Simulation summary

| compound | symmetry | experimental value | theory | result |
|---|---|---|---|---|
| CaLaGaO4 | Pnma | - | r2SCAN shifted to the HSE06 gap | real part of the refractive index for E ∥ a at 589 nm 1.85; refractive index at 589 nm for light polarized along b 1.84; refractive index along the c axis at 589 nm 1.84 |
| LaZnGeBr | R-3m | - | r2SCAN+rVV10 shifted to the HSE06 gap | ordinary index no at 589 nm (E ⊥ c) 3.71; refractive index along the c axis at 589 nm 4.48 |
| C10H12N6O4S2 | P-1 | - | r2SCAN+rVV10 shifted to the HSE06 gap | n at 589 nm along the indicatrix axis 42° from the crystallographic c axis 1.55; RI at 589 nm (vibration direction 37° from b) 1.90; n at 589 nm along the indicatrix axis 51° from the crystallographic c axis 1.95 |
| TlNi(BO3)2 | R-3 | - | r2SCAN+U shifted to the HSE06 gap | ordinary index no at 589 nm (E ⊥ c) 3.13; refractive index along the c axis at 589 nm 2.44 |
| K3MoCl6 | P21/c | refractive index = 1.702 (greatest principal value, N'g) | r2SCAN+U+rVV10 shifted to the HSE06 gap | refractive index at 589 nm for light polarized along b 1.80; refractive index at 589 nm normal to the ab plane 1.80; real part of the refractive index for E ∥ a at 589 nm 1.82 |
| C4H7NO6 | P21/c | - | r2SCAN+rVV10 shifted to the HSE06 gap | n at 589 nm along the indicatrix axis 5° from the crystallographic c axis 1.46; refractive index at 589 nm for light polarized along b 1.63; refractive index (589 nm, nearly ⊥ bc plane) 1.70 |
| TlFeSbF6 | P1 | - | r2SCAN+U shifted to the HSE06 gap | index of refraction at 589 nm along a principal axis tilted 20° from a 1.70; RI at 589 nm (vibration direction 56° from b) 1.75; n at 589 nm along the indicatrix axis 24° from the crystallographic c axis 1.77 |
| TlAcCl | R-3m | - | r2SCAN shifted to the HSE06 gap+SOC | ordinary index no at 589 nm (E ⊥ c) 3.87; refractive index along the c axis at 589 nm 4.15 |